LaY₄Sc [C2/m] / DFT-r2SCAN / principal component of the electric field gradient at the lanthanum site: -3.34 ×10²¹ V/m² / (Vxx − Vyy)/Vzz at the La site: 0.51 / magnitude of the La quadrupole coupling constant: 16.6 MHz / highest La NQR frequency: 3.47 MHz / principal component of the electric field gradient at the scandium site: -1.34 ×10²¹ V/m² / (Vxx − Vyy)/Vzz at the Sc site: 0.29
Gd₂O₂BrCl [P4mm] / r²SCAN+rVV10 / principal component of the electric field gradient at the oxygen site: 0.49 ×10²¹ V/m² / (Vxx − Vyy)/Vzz at the O site: 0.98 / magnitude of the O quadrupole coupling constant: 0.303 MHz / highest O NQR frequency: 0.080 MHz / principal component of the electric field gradient at the bromine site: -1.31 ×10²¹ V/m² / (Vxx − Vyy)/Vzz at the Br site: 0.00
AmHf(BO₃)₂ [R3̄c] / DFT-r2SCAN / principal component of the electric field gradient at the hafnium site: -3.51 ×10²¹ V/m² / (Vxx − Vyy)/Vzz at the Hf site: 0.00 / magnitude of the Hf quadrupole coupling constant: 286 MHz / highest Hf NQR frequency: 61.4 MHz / principal component of the electric field gradient at the boron site: 2.71 ×10²¹ V/m² / (Vxx − Vyy)/Vzz at the B site: 0.00
Li₃In(BO₃)₂ [P2₁/c] / DFT-r2SCAN / principal component of the electric field gradient at the indium site: 2.65 ×10²¹ V/m² / (Vxx − Vyy)/Vzz at the In site: 0.90 / magnitude of the In quadrupole coupling constant: 49.5 MHz / highest In NQR frequency: 7.68 MHz
Ba3SrRh2O9 [P-3m1] / DFT-r2SCAN / principal component of the electric field gradient at the strontium site: -4.08 ×10²¹ V/m² / (Vxx − Vyy)/Vzz at the Sr site: 0.00 / magnitude of the Sr quadrupole coupling constant: 30.1 MHz / highest Sr NQR frequency: 5.02 MHz / principal component of the electric field gradient at the rhodium site: -2.67 ×10²¹ V/m² / (Vxx − Vyy)/Vzz at the Rh site: 0.00
SrLaAgS₃ [Pnma] / r²SCAN+rVV10 / principal component of the electric field gradient at the lanthanum site: 3.63 ×10²¹ V/m² / (Vxx − Vyy)/Vzz at the La site: 0.99 / magnitude of the La quadrupole coupling constant: 18.1 MHz / highest La NQR frequency: 3.47 MHz
Na₂In₃Ge [Cm] / DFT-r2SCAN / principal component of the electric field gradient at the germanium site: -1.26 ×10²¹ V/m² / (Vxx − Vyy)/Vzz at the Ge site: 0.13 / magnitude of the Ge quadrupole coupling constant: 5.96 MHz / highest Ge NQR frequency: 0.992 MHz
Fe₂IrSi [Immm] / DFT-r2SCAN / principal component of the electric field gradient at the iron site: 4.35 ×10²¹ V/m² / (Vxx − Vyy)/Vzz at the Fe site: 0.01 / principal component of the electric field gradient at the silicon site: -2.04 ×10²¹ V/m²
PaSnI6 [C2/m] / r²SCAN+rVV10 / principal component of the electric field gradient at the tin site: 6.28 ×10²¹ V/m² / (Vxx − Vyy)/Vzz at the Sn site: 0.09
Pd₅Ge [C2/m] / DFT-r2SCAN / principal component of the electric field gradient at the germanium site: 3.89 ×10²¹ V/m² / (Vxx − Vyy)/Vzz at the Ge site: 0.67 / magnitude of the Ge quadrupole coupling constant: 18.4 MHz / highest Ge NQR frequency: 2.96 MHz
ordered CoGa₀.₈Al₀.₂ [P4/mmm] / DFT-r2SCAN / principal component of the electric field gradient at the aluminum site: 0.58 ×10²¹ V/m² / (Vxx − Vyy)/Vzz at the Al site: 0.00 / magnitude of the Al quadrupole coupling constant: 2.04 MHz / highest Al NQR frequency: 0.612 MHz
Y₂VCo₁₆ [R3m] / DFT-r2SCAN / principal component of the electric field gradient at the vanadium site: 4.44 ×10²¹ V/m² / (Vxx − Vyy)/Vzz at the V site: 0.00 / magnitude of the V quadrupole coupling constant: 5.59 MHz / highest V NQR frequency: 1.20 MHz
MgZnGa [C2/m] / DFT-r2SCAN / principal component of the electric field gradient at the magnesium site: 0.25 ×10²¹ V/m² / (Vxx − Vyy)/Vzz at the Mg site: 0.70 / magnitude of the Mg quadrupole coupling constant: 1.18 MHz / highest Mg NQR frequency: 0.329 MHz / principal component of the electric field gradient at the zinc site: 3.73 ×10²¹ V/m² / (Vxx − Vyy)/Vzz at the Zn site: 0.28
Cs₃Sc₂NpTe₆ [C2/m] / r²SCAN+rVV10 / principal component of the electric field gradient at the scandium site: 0.137 ×10²¹ V/m² / (Vxx − Vyy)/Vzz at the Sc site: 0.41 / magnitude of the Sc quadrupole coupling constant: 0.730 MHz / highest Sc NQR frequency: 0.154 MHz
CoPt2Al4 [R-3m] / DFT-r2SCAN / principal component of the electric field gradient at the cobalt site: 1.37 ×10²¹ V/m² / magnitude of the Co quadrupole coupling constant: 13.9 MHz / highest Co NQR frequency: 2.98 MHz
Ti₃Rh₄Ga [Pmma] / DFT-r2SCAN / principal component of the electric field gradient at the gallium site: -1.16 ×10²¹ V/m² / (Vxx − Vyy)/Vzz at the Ga site: 0.27 / magnitude of the Ga quadrupole coupling constant: 4.79 MHz / highest Ga NQR frequency: 2.42 MHz
Y₂Fe₃Ir [P6₃/mmc] / DFT-r2SCAN / principal component of the electric field gradient at the yttrium site: -1.04 ×10²¹ V/m² / (Vxx − Vyy)/Vzz at the Y site: 0.00 / principal component of the electric field gradient at the iron site: -4.93 ×10²¹ V/m² / (Vxx − Vyy)/Vzz at the Fe site: 0.50
La₄CoInBi [Cmcm] / DFT-r2SCAN / principal component of the electric field gradient at the cobalt site: -12.5 ×10²¹ V/m² / (Vxx − Vyy)/Vzz at the Co site: 0.01 / magnitude of the Co quadrupole coupling constant: 127 MHz / highest Co NQR frequency: 27.2 MHz / principal component of the electric field gradient at the bismuth site: -9.80 ×10²¹ V/m² / (Vxx − Vyy)/Vzz at the Bi site: 0.20
Ca₃Au₃Zn [C2/m] / DFT-r2SCAN / principal component of the electric field gradient at the zinc site: 2.94 ×10²¹ V/m² / (Vxx − Vyy)/Vzz at the Zn site: 0.32 / magnitude of the Zn quadrupole coupling constant: 8.66 MHz / highest Zn NQR frequency: 2.55 MHz
LaPdZn₂ [Cmcm] / DFT-r2SCAN / principal component of the electric field gradient at the lanthanum site: 7.22 ×10²¹ V/m² / (Vxx − Vyy)/Vzz at the La site: 0.33 / magnitude of the La quadrupole coupling constant: 36.0 MHz / highest La NQR frequency: 7.62 MHz / principal component of the electric field gradient at the palladium site: 17.3 ×10²¹ V/m² / (Vxx − Vyy)/Vzz at the Pd site: 0.13
TaRu₂Zn [P4/mmm] / DFT-r2SCAN / principal component of the electric field gradient at the tantalum site: -7.55 ×10²¹ V/m² / (Vxx − Vyy)/Vzz at the Ta site: 0.00 / magnitude of the Ta quadrupole coupling constant: 578 MHz / highest Ta NQR frequency: 124 MHz / principal component of the electric field gradient at the ruthenium site: -6.59 ×10²¹ V/m² / (Vxx − Vyy)/Vzz at the Ru site: 0.38
Ti₃Ge [Cmcm] / DFT-r2SCAN / principal component of the electric field gradient at the germanium site: -2.86 ×10²¹ V/m² / (Vxx − Vyy)/Vzz at the Ge site: 0.67 / magnitude of the Ge quadrupole coupling constant: 13.5 MHz / highest Ge NQR frequency: 2.17 MHz
Sr₂HfPt₄Ga₃ [P4̄m2] / DFT-r2SCAN / principal component of the electric field gradient at the strontium site: 2.04 ×10²¹ V/m² / (Vxx − Vyy)/Vzz at the Sr site: 0.18 / magnitude of the Sr quadrupole coupling constant: 15.1 MHz / highest Sr NQR frequency: 2.50 MHz / (Vxx − Vyy)/Vzz at the Hf site: 0.00
Hf₂NiGa₃ [Cm] / DFT-r2SCAN / principal component of the electric field gradient at the nickel site: -1.63 ×10²¹ V/m² / (Vxx − Vyy)/Vzz at the Ni site: 0.57 / magnitude of the Ni quadrupole coupling constant: 6.38 MHz / highest Ni NQR frequency: 3.35 MHz